Task: estimate the r2SCAN+SOC result for Sr2Zn3CdGe2Si2 (C2) (remark: doubtful: the cell and its end members may not have kept one structure).
Answer: excess enthalpy over a mechanical mixture of I4mm SrZn2GeSi and I4mm SrCd2GeSi 13.23 meV atom⁻¹